R-3m AgScO2(0001) on R3m MoS2(0001) by r2SCAN+rVV10 -> work of separation 1.04 J/m², shortest distance across 2.32 Å, interface dipole -0.69 eV
Rb12O5F2 (space group C2/m, #12) by r2SCAN+rVV10 shifted to the HSE06 gap -> refractive index at 589 nm (nearly perpendicular to the bc plane) 1.79, refractive index at 589 nm (along b) 1.84, refractive index at 589 nm (at 6° from c) 1.84
BaIrGeBi (space group P4/nmm, #129) by r2SCAN+rVV10 -> resistivity times mean free path along worst axis 444 ×10⁻¹⁶ Ω m²
Cr2Ir3B5 (space group Imm2, #44) by DFT (r2SCAN) -> states at Fermi level with spin-orbit coupling 0.33 per eV per atom, cohesive energy with spin-orbit coupling 5.99 eV/atom
NaCuHfSe3 (space group Pnma, #62) by DFT (r2SCAN) -> shear modulus 18.5 GPa, Young's modulus 47.9 GPa, Poisson ratio 0.29, density 6.24 g/cm³, hydrostatic bulk modulus 35.0 GPa, universal anisotropy index 3.8
Sr2Sc2O5 (space group P4/mmm, #123) by RPA@r2SCAN -> energy of formation -3.42 eV per atom
HgZn7S4Se4 (space group P3m1, #156) by PET-OMat-S (machine-learned potential) -> shear modulus (Hill average) 27.82 GPa, Young's modulus (Hill average) 72.10 GPa, elastic constant C11 95.65 GPa, elastic constant C12 42.90 GPa, elastic constant C13 34.21 GPa, elastic constant C33 116.2 GPa
YInAl2O6 (space group Pmn2_1, #31) by DFT (r2SCAN) -> shear modulus 120 GPa, Young's modulus 303 GPa